DFT results

Within hybrid DFT (HSE06), ZnAlAsS in #31 is found to have a smallest vertical energy difference, up to 5 eV, between the electron band and the next band near the conduction band edge in HSE06 of 0.00 eV.

RaGeS3 in P21/c was studied in hybrid DFT (HSE06), where its smallest vertical energy difference, up to 5 eV, between the electron band and the next band near the conduction band edge in HSE06 equals 0.10 eV.